r2SCAN meta-GGA gives Ba2Mg12Al5 (R-3m) a worst-axis resistivity scaling figure of merit ρ0 × λ of 27.7 ×10⁻¹⁶ Ω m².